Computed values

Task: estimate the PBEsol with the coupling to phonons result for AsTe (Fm-3m).
Answer: Sommerfeld coefficient γ 4.42 mJ/(mol K²)

Task: estimate the PBEsol with the coupling to phonons result for Mo3C2 (C2/m).
Answer: Sommerfeld coefficient γ 14.24 mJ/(mol K²)